Calculated properties

| Crystal | Symmetry | System | Method | Result |
|---|---|---|---|---|
| Zr4Ru3Zn | Pmmm | - | r2SCAN | wavelength of the dip in R(λ) 430 nm; reflectance at the dip 48 % |
| NaBaFe<sub>2</sub>F<sub>9</sub> | P2<sub>1</sub>/c | - | r2SCAN+U | ΔE<sub>hull</sub> 0.0 meV per atom; calculated density 4.22 g/cm^3 |
| WO(P<sub>2</sub>O<sub>7</sub>) | Pnma | conduction-band electrons | HSE06+SOC | Seebeck coefficient at room temperature and a carrier concentration of 1e+18 cm⁻³ -708 μV K⁻¹; Seebeck coefficient at room temperature and a carrier concentration of 1e+19 cm⁻³ -510 μV K⁻¹; Seebeck coefficient at room temperature and a carrier concentration of 1e+20 cm⁻³ -313 μV K⁻¹; Seebeck coefficient at room temperature and a carrier concentration of 1e+21 cm⁻³ -121 μV K⁻¹ |
| NaGdGeO4 | Pnma | - | r2SCAN | effective mass of holes in the b direction 1.6 m₀; m*<sub>h</sub>,∥c 6.4 m₀; hole effective mass along the a axis 46 m₀ |